Calculated properties

[r2SCAN] CGeMn₃ (Cmcm, No. 63): energy above the ground-state hull = 0.0 meV per atom, cohesive energy = 4.39 eV atom⁻¹, total DOS at the Fermi energy = 0.37 per eV per atom, band-structure Sommerfeld coefficient γ_band = 4.40 mJ/(mol K²), D_calc = 7.01 g cm⁻³